Simulation summary

Formula & Symmetry & Case & Functional & Cubic force at classical thermal amplitudes (% of harmonic) & % of heat-carrying phonon scattering from 4ph processes & Percentage of κ_lat carried by phonon coherences \\
\hline
lithium calcium germanate & I-42m, no. 121 & at 600 K & r2SCAN & 23 & 23 & 16 \\